Calculated properties

Crystal  Symmetry  Method  Result
GaSiTe  R-3m  r²SCAN  ε_inf 9.25
Ag2SiS3  Cmc21  r²SCAN  ε_inf 6.17; ε_ion 3.12; index of refraction (n) 2.48; Δn 0.068; sub-bandgap reflectance 0.182; αe 19.3 Å³ per formula unit
Ba2CoCl6  P21/c  HSE06  ε_inf 3.23; index of refraction (n) 1.80; Δn 0.008; sub-bandgap reflectance 0.081; αe 23.7 Å³ per formula unit
AgC5O3NH4S  C2  r²SCAN and r²SCAN+rVV10  ε_inf 3.20; index of refraction (n) 1.79; Δn 0.287; sub-bandgap reflectance 0.080; αe 15.8 Å³ per formula unit; maximum polar LO phonon wavenumber 3214 1/cm
PbFCl-type NdSeF  -  HSE06  ε_inf 5.84; index of refraction (n) 2.42; Δn 0.340; sub-bandgap reflectance 0.172; αe 8.61 Å³ per formula unit
CsAgF3  I4/mcm  PBEsol+U  ε_inf 5.17; ε_ion 4.76; index of refraction (n) 2.27; Δn 0.808; sub-bandgap reflectance 0.151; αe 12.4 Å³ per formula unit
Cu3GeO2(PO4)2  P21/m  r²SCAN and HSE06  ε_inf 3.22; ε_ion 4.56; index of refraction (n) 1.80; Δn 0.079; sub-bandgap reflectance 0.081; αe 18.3 Å³ per formula unit
NiRhF4  P-1  HSE06  ε_inf 3.37; index of refraction (n) 1.84; Δn 0.299; sub-bandgap reflectance 0.087; αe 7.34 Å³ per formula unit